| compound | space group | functional | result |
|---|---|---|---|
| monoclinic Al$_2$CrN$_3$ | #12 | DFT (r2SCAN) | highest phonon frequency at q = 0 for the cell used in the calculation 755.4 1/cm; maximum spin magnetic moment on a single atom 2.491 μ_B |
| tetragonal Ba$_2$Ag$_3$InSb$_4$ | #115 | r2SCAN+rVV10 | unscreened plasma frequency 4.55 eV; rms electron group velocity at E$_F$ 10.6 ×10⁵ m/s; ρ$_{0λ}$ product 25.7 ×10⁻¹⁶ Ω m²; smallest intraband plasma frequency 0.45 eV; ω$_p$,max 5.57 eV; ρ$_{0λ}$ along the best axis 17.2 ×10⁻¹⁶ Ω m² |